We ran r²SCAN+U on Fr2WF6 in I4/mmm and found that its nearest neighbours (W–F) is 1.96 Å and its nearest neighbours (Fr–F) is 3.25 Å.